DFT-r2SCAN run on LaPt2Zn3 (C2/m) finished: mean La Bader volume = 21.8 Å3, mean Pt Bader volume = 25.1 Å3, mean Zn Bader volume = 13.7 Å3
DFT-r2SCAN run on Sc11Rh4In9 (Cmmm) finished: mean Sc Bader volume = 12.3 Å3, mean Rh Bader volume = 24.7 Å3, mean In Bader volume = 29.0 Å3